{"compound": "IrVZr", "space_group": "Imma, No. 74", "method": "r²SCAN", "average volume per atom [Å³/atom]": 16}
{"compound": "BeBiCsS3", "space_group": "P21/m, No. 11", "method": "r2SCAN+rVV10", "E_hull [meV/atom]": 60, "atomisation energy per atom [eV per atom]": 3.72, "density [g/cm3]": 4.42, "formation enthalpy with spin-orbit coupling [eV per atom]": -0.920}